First-principles data

According to r²SCAN, Ta<sub>2</sub>CrRu<sub>3</sub> in R-3m, rhombohedral has a unit-cell volume (hexagonal axes) of 267.8 Å³ and a number of formula units Z of 3. At the GGA-PBEsol level, InGaP<sub>2</sub> in Pmc2<sub>1</sub>, orthorhombic shows a unit-cell volume (8 atoms) of 180.9 Å³. At the r²SCAN-L level, Ru3Ga in Fm-3m shows a unit-cell volume of 226.2 Å³ and a number of atoms in the cell of 16. At the r²SCAN level, Sr4Ca6Pd3Ir in P1 shows a unit-cell volume (14 atoms) of 446.0 Å³ and a volume per atom of 31.86 Å³.